Computed values

Task: estimate the r2SCAN meta-GGA result for tetragonal intermetallic BaPt₃Al₄ (P4/mmm).
Answer: volume of the conventional unit cell (Z = 1) 158.4 Å³

Q: What does r2SCAN meta-GGA give for cubic intermetallic NbNi₆Ga (Pm-3m)?
A: The conventional cell volume (Z = 4) is 369.0 Å³.

Q: What does r2SCAN meta-GGA give for cubic potassium yttrium neptunium oxide (K₂YNpO₆) (Fm-3m)?
A: The cell volume V is 618.8 Å³, the number of atoms in the cell is 40 and the volume per atom is 15.47 Å³.

Q: What does DFT (PBE) give for cubic Si₄C₃Ge (P-43m)?
A: The unit cell volume (8 atoms) is 103.7 Å³.

Task: estimate the PBE+U result for trigonal magnesium cadmium zinc oxide (Mg₂CdZnO₄) (P3m1).
Answer: volume of the unit cell 106.8 Å³ and number of atoms in the cell 8

Task: estimate the r2SCAN meta-GGA result for tetragonal intermetallic Pd₆CuSn₂ (P4₂/mnm).
Answer: volume of the unit cell 280.6 Å³ and number of atoms in the cell 18

Q: What does rVV10 give for triclinic Au₂AsPSe₈ (P1)?
A: The cell volume V (12 atoms) is 347.8 Å³ and the volume per atom is 28.98 Å³.

Q: What does r2SCAN meta-GGA give for monoclinic intermetallic HfTiPd₄ (C2/m)?
A: The conventional cell volume is 192.2 Å³, the number of formula units Z is 2 and the volume per atom is 16.02 Å³.

Task: estimate the DFT (PBEsol) result for trigonal Hf₆GeAs₂ (P3).
Answer: unit cell volume (Z = 2) 337.0 Å³ and volume per atom 18.72 Å³

Q: What does GFN1-xTB (tight binding) give for TiC (P-6m2)?
A: The unit cell volume (2 atoms) is 21.07 Å³.

Task: estimate the SevenNet-l3i5 (machine-learned potential) result for tetragonal intermetallic RuPtNi₂Al₄ (P4mm).
Answer: unit cell volume (8 atoms) 104.8 Å³

Task: estimate the r2SCAN meta-GGA result for Cs2NiH6 (Fm-3m).
Answer: volume of the unit cell 676.8 Å³, number of formula units Z 4 and volume per atom 18.80 Å³

Task: estimate the PET-OMAD-S+D3(BJ) (machine-learned potential) result for monoclinic GaCl₂Br (C2/m).
Answer: unit cell volume (16 atoms) 450.1 Å³

Q: What does r2SCAN meta-GGA give for tetragonal RuRbCsCl₄Br₂ (I-4m2)?
A: The unit-cell volume (Z = 2) is 548.6 Å³.

Task: estimate the PET-OMat-S (machine-learned potential) result for MnFe2CoPd2 (P2/m).
Answer: unit cell volume (Z = 1) 81.07 Å³ and volume per atom 13.51 Å³

Q: What does PET-OMat-S (machine-learned potential) give for Fe5Al4Si (P4/mmm)?
A: The unit-cell volume is 115.7 Å³, the number of atoms in the cell is 10 and the volume per atom is 11.57 Å³.

Q: What does r2SCAN meta-GGA give for orthorhombic PtCoGeSi (Pmc2₁)?
A: The cell volume (8 atoms) is 111.4 Å³ and the volume per atom is 13.93 Å³.

Q: What does MEAM (force field) give for orthorhombic intermetallic MnFeCo₂Ni₄ (Pmm2)?
A: The volume of the conventional unit cell is 90.20 Å³ and the number of formula units Z is 1.

Q: What does MACE-MPA-0 (machine-learned potential) give for Zr4In3 (P6/mmm)?
A: The cell volume V is 156.2 Å³ and the number of atoms in the cell is 7.

Task: estimate the r2SCAN+rVV10 result for monoclinic calcium lead telluride (CaPb₄Te₅) (C2/m).
Answer: unit cell volume (20 atoms) 676.8 Å³

Q: What does vdW-DF3-opt2 give for orthorhombic tin copper oxide (Sn₃CuO₄) (Amm2)?
A: The unit cell volume (Z = 2) is 281.3 Å³.

Task: estimate the r2SCAN meta-GGA result for Ag2ScRuO5 (P-1).
Answer: conventional cell volume 256.5 Å³ and number of formula units Z 2

Q: What does AM05 give for In2Ni3Sn2 (C2/m)?
A: The conventional cell volume is 245.8 Å³ and the number of formula units Z is 2.

Q: What does HISS give for rock-salt InTe?
A: The conventional cell volume (8 atoms) is 238.4 Å³ and the volume per atom is 29.80 Å³.

Task: estimate the r2SCAN meta-GGA result for orthorhombic intermetallic Nb₆Cr₅Al (Immm).
Answer: volume of the conventional unit cell (24 atoms) 362.6 Å³

Q: What does r2SCAN meta-GGA give for AgDyO2 (I41/amd)?
A: The unit cell volume is 229.7 Å³, the number of atoms in the cell is 16 and the volume per atom is 14.36 Å³.

Q: What does r2SCAN meta-GGA give for orthorhombic AlAsO₄ (Cmmm)?
A: The volume of the unit cell is 107.4 Å³ and the number of atoms in the cell is 12.

Task: estimate the MACE-MPA-0 (machine-learned potential) result for rhombohedral HfGeSi₂O₈ (R3m).
Answer: conventional cell volume (hexagonal axes) 762.8 Å³ and number of atoms in the cell 36

Task: estimate the r2SCAN+rVV10 result for TlSe-type GaInTe₂.
Answer: unit cell volume 477.0 Å³ and number of formula units Z 4

Q: What does DFT-LDA give for orthorhombic intermetallic Li₅Mg₃ (Cmmm)?
A: The cell volume V (Z = 2) is 303.8 Å³.

Q: What does r2SCAN meta-GGA give for rhombohedral rhodium zirconium telluride (RhZr₂Te₆) (R-3m)?
A: The unit cell volume (hexagonal axes) is 820.5 Å³ and the number of formula units Z is 3.

Q: What does sX-LDA give for trigonal lead zinc oxide (Pb₂ZnO₃) (P-3m1)?
A: The volume of the unit cell is 84.53 Å³, the number of formula units Z is 1 and the volume per atom is 14.09 Å³.